First-principles data

With r2SCAN, we obtain for NbCrSr2O6 (space group I4/m, #87) a maximum atomic magnetic moment μ_max of 2.32 μB, a saturation magnetic polarisation Js of 0.00 T and an energy by which FM order is favored over the best competing order of -36 meV per magnetic atom.

With r2SCAN, we obtain for OsHfB (space group Pnma, #62) a formation energy of -0.60 eV/atom.

With optB86b-vdW, we obtain for YSBr (space group Pmmn) an atomic volume of 28.9 Å3/atom.

Calculations on Cu5O10P2 (space group P-1, #2) with r2SCAN yield an average potential for lithium uptake down to 0.05 V of 1.45 V, a gravimetric Li capacity (0.05 V lower cut-off) of 1415 mAh/g and a volumetric change when discharged against lithium to a 0.05 V cut-off of 135 %.

With r2SCAN, we obtain for NaV3O6(SO4)2 (space group R32) a magnetization M of 0.00 μB/atom.

Calculations on HfMn2Si2 (space group I4/mmm) with r2SCAN yield a crystallographic density Dx of 8.06 g/cm³, a formation energy ΔEcp relative to the most competing phases of 15 meV atom⁻¹, a cohesive energy of 4.99 eV/atom and a density of states at the Fermi level of 0.38 per eV per atom.

With LDA, we obtain for the neutral nitrogen self-interstitial (N_i) in CrMo2N3 (space group P-6m2, #187) (24-atom cell) a density of states N(E) averaged over approximately EF ± 0.4 eV of 0.550 states/eV per atom, a total spin magnetic moment of the cell of 0.000 μB and a maximum local spin moment of 0.000 μB.

Calculations on wurtzite BaO with PBE yield an atomic volume of 26.3 Å3/atom.